the zinc tin sulfide Zn2SnS4 (I-4) was studied in HSE06, where its electron effective mass equals 0.24 m_e.
Within r²SCAN, LuYV2O8 (I-4m2) is found to have an electron density of states mass of 1.2 m_e, an effective density of conduction states at 300 K of 3.4e+19 per cm³, a distance to the next conduction band of 0.55 eV, a hole mass of 4.7 m_e, a hole density of states mass of 6.4 m_e and an effective density of valence states at 300 K of 4.1e+20 per cm³.
Within BEEF-vdW, CdPb3S3Se (R3m) (remark: doubtful) is found to have an electron effective mass of 0.19 m_e.
SiSTe (R-3m) was studied in rev-vdW-DF2, where its lowest optical phonon at the zone centre (negative if imaginary) equals 25.83 cm⁻¹.
La2SiO5 (lanthanum oxyorthosilicate) (P21/c) was studied in r²SCAN, where its bulk modulus equals 101 GPa.
the barium neptunium sulfide Ba4NpS6 (R-3c) was studied in r²SCAN+rVV10, where its magnetic moment equals 0.27 μB/atom.
the titanium tantalum oxide TiTa2O6 (P42/mnm) was studied in r²SCAN+U and HSE06, where its strongest infrared line equals 588 cm-1, its strongest infrared line's intensity equals 3770 km/mol, its total infrared intensity equals 14421 km/mol and its highest polar longitudinal frequency equals 805 cm-1.
monoclinic LiVO3 (C2/c) was studied in r²SCAN, where its formation energy equals -2.53 eV/atom.
Within HSE06, the lithium cadmium gallium telluride LiCdGaTe3 (C2221) is found to have a calculated least direct gap of 2.11 eV, a density of 4.99 g/cm³ and an energy above competing phases of 7 meV/atom.
Within r²SCAN+rVV10 and r²SCAN, BaAl2Se2S2 (Cccm) is found to have an electron Frohlich coupling of 1.90, an electron polaron binding of 55 meV, an electron polaron mass of 0.97 m_e, a hole Frohlich coupling of 2.64, a hole polaron binding of 77 meV and a mean longitudinal polar phonon of 28 meV.
Within r²SCAN+U shifted to the HSE06 gap, ScCrB2O6 (R-3) is found to have an onset of direct absorption at 1 per μm of 5.02 eV, a calculated onset above band gap of 0.43 eV, an onset of direct absorption at 10 per μm of 5.48 eV, a direct absorption at 589 nm of 0.00 per μm and an efficiency of an ideal solar cell 0.5 μm thick by direct absorption of 0.0 %.
Within r²SCAN+rVV10 with HSE06 band edges, trigonal BaMg2P2(10-11) on top of trigonal BaMg2Sb2(0001) is found to have a valence offset (film less substrate) of -0.385 eV and a conduction offset (film less substrate) of 0.205 eV.